First-principles data

Crystal; Method; Remark; Lattice vibrational entropy at 300 K [k_B per atom]; Zero point energy EZP [meV/atom]
non-crystalline Ge17Sn14Se69; r2SCAN+rVV10; a learned potential made the glass; 5.00; 26.4
a-Fe54Co20P17B9; r2SCAN; a learned potential made the glass; 3.22; 44.5
amorphous Si66Al34 oxynitride with 11% N; r2SCAN+rVV10; a learned potential made the glass; 1.62; 101
amorphous C52Si36H12 at 2.365 g/cm³; r2SCAN+rVV10; a learned potential made the glass; 1.115; 129
non-crystalline 50SiO2-19Nb2O5-31GeO2 (mol%); r2SCAN+rVV10; "a learned potential made the glass; the cells have voids"; 2.08; 87.1
non-crystalline 51.7Al2O3-20.7La2O3-27.6CaO (mol%); r2SCAN+rVV10; a learned potential made the glass; 2.19; 76.3
non-crystalline 52.8In2O3-28.3SnO2-14.2ZnO-4.7Al2O3 (mol%); r2SCAN+rVV10; a learned potential made the glass; 2.57; 63.2
non-crystalline Si74H20N6 (ρ = 2.265 g/cm³); r2SCAN+rVV10; a learned potential made the glass; 2.02; 94.5
amorphous Ge13Sb7Se80; r2SCAN+rVV10; a learned potential made the glass; 5.16; 25.6
non-crystalline As21In17Se56S6; r2SCAN+rVV10; a learned potential made the glass; 4.98; 25.8
amorphous Ti38Ba31Nb31 oxide; r2SCAN+rVV10; a learned potential made the glass; 2.65; 66.6
a-Ta78Ni22; r2SCAN; "a learned potential made the glass; some cells are partly ordered"; 4.65; 25.3